First-principles data

GGA-PBE gives orthorhombic LaNiAl (Pnma) a total magnetic moment of 0.00 μB/formula unit.